Computed values

Formula	Symmetry	Case	Theory	Calculated bandgap energy [eV]
LaMn3Ti4O12 (lanthanum manganese titanium oxide)	Im-3, cubic	-	HSE06	0.00
Ca2RuRhO6 (calcium ruthenium rhodium oxide)	C2/m, monoclinic	(110) slab, 11.9 Å film	HSE06	0.00
BiPSc2	P6_3/mmc, hexagonal	at 1.5 GPa	r2SCAN+SOC	0.00
Ti-Zr-Cu compound TiZr3Cu2	P4mm, tetragonal	-	AM05	0.00
MgHg2ZnTe4	P-4m2	-	HSE06	1.12
BKTa4Te4	Ima2, orthorhombic	-	r²SCAN	0.00
SrMn2F6 (strontium manganese fluoride)	P-31m, trigonal	-	HSE06	4.66
Bi6CaO20P4	P-1, triclinic	-	HSE06	4.94